DFT results

r2SCAN meta-GGA gives the (0 0 1) surface plane of Au2N2NbTaTi2 (space group P21/m, no. 11) a non-dissociative H2O adsorption energy with the r2SCAN functional of -0.30 eV.